Compound; Space group; Theory; Drude plasma energy ħΩ_p [eV]; rms electron group velocity at E_F [×10⁵ m/s]; Product of electrical resistivity ρ and carrier mean free path λ [×10⁻¹⁶ Ω m²]; Lowest Drude plasma frequency [eV]; ħω_p (max) [eV]; ρ × λ (best axis) [×10⁻¹⁶ Ω m²]
MgGa2; Pbam; r2SCAN meta-GGA; 4.68; 7.60; 18.6; 3.29; 6.18; 12.0